Calculated properties

Ti2CsOTe2 (No. 123) was studied in GGA-PBEsol, where its unit cell volume equals 144.9 Å³ and its number of atoms in the cell equals 6. CaCN2 (R-3m) was studied in r²SCAN, where its unit cell volume (hexagonal axes, 12 atoms) equals 174.7 Å³.